Simulation summary

Calculations on C8H8N2O2S4Zn in P-1, #2 with r²SCAN+rVV10 yield an average volume per atom of 12.0 Å^3/atom.
Calculations on RhPtCuS4 in Imma, #74 with DFT-r2SCAN yield an average Bader charge of Cu of 0.58 e, an average Bader charge of Pt of 0.55 e, an average Bader charge of Rh of 0.64 e and an average Bader charge of S of -0.44 e.
Calculations on Ga4Cu3PtSr2 in P-4m2, #115 with DFT-r2SCAN yield an unscreened free-electron (Drude) plasma energy of 5.32 eV, a lowest bare plasma energy over all polarisations of 3.68 eV, a lowest-energy plasmon of 12.80 eV, a plasmonic quality factor −ε_1/ε_2 at 633 nm of 1.2, an α_s (opaque sample) of 28 % and a visible light transmittance of a 10 nm film of 35 %.
Calculations on MgTaPt2 in P4/mmm with DFT-r2SCAN yield an average volume per atom of 15.8 Å^3/atom.